First-principles data

tetragonal V₅SiC₂ [I4/mcm, tetragonal], oxygen at an interstitial site (Oᵢ) by DFT (r2SCAN) -> binding energy of one added O atom 1.38 eV, volume that one added O atom takes up 8.4 Å³, change of the cell's net moment with one O atom added 0.00 μB